compound & symmetry & theory & remark & result \\
\hline
Ni4GaSb12 & Im-3 & r²SCAN & - & bulk modulus K 80 GPa \\
amorphous C$_{29}$O$_5$Si$_{66}$ (ρ = 2.501 g/cm³) & - & r2SCAN+rVV10 & a learned potential made the glass & elastic modulus 168.244 GPa; avg. bond length 2.073 Å; per-atom formation energy 0.024 eV atom⁻¹; calculated pressure -4.756 GPa \\